crystal	symmetry	method	remark	result
HfZr3Pt8	Immm	PET-OMAD-S (machine-learned potential)	-	unit cell volume 407.6 Å³; number of formula units Z 2
Ba3Pt2InO9	P63/mmc	r²SCAN	-	unit cell volume 434.1 Å³; number of formula units Z 2
Ga2S2Te	C2/m	rev-vdW-DF2	-	volume of the unit cell 216.5 Å³; number of atoms in the cell 10
AgBiP<sub>2</sub>S<sub>6</sub>	P-1	HSE06	it relaxed far from the starting structure	unit cell volume (Z = 2) 488.2 Å³
La<sub>2</sub>LuO<sub>6</sub>Y	Cm	PBE	-	cell volume V (Z = 2) 296.8 Å³; volume per atom 14.84 Å³
In<sub>3</sub>Zr<sub>2</sub>	P4/m	HSE06	-	conventional cell volume (10 atoms) 220.7 Å³; volume per atom 22.07 Å³
hexagonal close-packed Ru	-	AM05	-	conventional cell volume 26.46 Å³; number of atoms in the cell 2
NaBiW2Se8	C2/m	PET-MAD-S 1.6 (machine-learned potential)	-	conventional cell volume (48 atoms) 1253 Å³; volume per atom 26.09 Å³